First-principles data

HSE12s run on cubic RuTa₇ [Im3̄m] finished: volume of the conventional unit cell = 277.0 Å³, number of formula units Z = 2, volume per atom = 17.31 Å³
r2SCAN run on orthorhombic Al₂BeO₆Ti [Pnma] finished: unit cell volume = 351.2 Å³, number of formula units Z = 4
r2SCAN run on rhombohedral Ga₃InO₆ [R3̄] finished: unit cell volume (hexagonal axes) = 625.2 Å³, number of formula units Z = 6, volume per atom = 10.42 Å³
LDA run on Pd2Tl3 [P-3m1] finished: cell volume (5 atoms) = 104.3 Å³, volume per atom = 20.86 Å³
r2SCAN+rVV10 run on Pb3In2Cl8 [C2/m] finished: unit cell volume (26 atoms) = 887.4 Å³
r2SCAN run on orthorhombic AlLaMgMn₂ [F222] (remark: doubtful: it relaxed to a cell whose proportions differ from the given one's by over 8%) finished: cell volume V = 448.2 Å³, number of atoms in the cell = 20
r2SCAN run on orthorhombic Co₅Pt [Cmmm] finished: unit-cell volume = 141.0 Å³, number of formula units Z = 2
r2SCAN+rVV10 run on hexagonal NiTe finished: unit cell volume (4 atoms) = 72.04 Å³
r2SCAN run on Ge2Si [Imma] finished: cell volume = 261.9 Å³, number of formula units Z = 4, volume per atom = 21.83 Å³
PBEsol run on orthorhombic MoSi₄TiV₂ [Pmm2] finished: unit-cell volume = 109.3 Å³, number of atoms in the cell = 8, volume per atom = 13.67 Å³
r2SCAN run on orthorhombic AlMoW [Fmm2] finished: cell volume V = 557.7 Å³, number of atoms in the cell = 36, volume per atom = 15.49 Å³
r2SCAN run on Zr6AlGaP [P-6] finished: unit cell volume (Z = 1) = 182.2 Å³
SevenNet-0 (machine-learned potential) run on tetragonal Hf₃O₈Zr [I4̄2m] finished: unit cell volume (24 atoms) = 273.5 Å³, volume per atom = 11.40 Å³
r2SCAN run on K8Tl3Zn2F15 [I4mm] finished: unit cell volume = 1001 Å³, number of atoms in the cell = 56
r2SCAN+rVV10 run on Ba2GeSb4S10 [P42/mbc] finished: cell volume V = 1761 Å³, number of formula units Z = 4
PET-OMat-S (machine-learned potential) run on hexagonal B₂Mn [P6/mmm] finished: unit cell volume = 22.64 Å³, number of atoms in the cell = 3, volume per atom = 7.545 Å³
PBEsol run on orthorhombic BiO₃V [Pnma] finished: unit cell volume = 233.4 Å³, number of atoms in the cell = 20
r2SCAN run on NpCl3 [P63/m] finished: unit cell volume = 205.1 Å³, number of atoms in the cell = 8
r2SCAN run on tetragonal FeIr₉Zr₂ [P4/mmm] finished: cell volume V (12 atoms) = 179.3 Å³
r2SCAN run on cubic O₁₂Pu₃Rb₄Sr [Im3̄m] finished: volume of the unit cell = 655.6 Å³, number of atoms in the cell = 40, volume per atom = 16.39 Å³
r2SCAN+U run on monoclinic CoF₇NiSc [P2₁/c] finished: conventional cell volume (80 atoms) = 977.6 Å³
r2SCAN run on cubic BiInNi [F4̄3m] finished: volume of the unit cell = 259.8 Å³, number of formula units Z = 4
PBE run on tetragonal Bi₂O₂S [I4/mmm] finished: unit cell volume (Z = 2) = 182.0 Å³, volume per atom = 18.20 Å³
SevenNet-l3i5 (machine-learned potential) run on tetragonal AlO₆TiY₂ [P4/mmm] finished: volume of the unit cell = 110.1 Å³, number of atoms in the cell = 10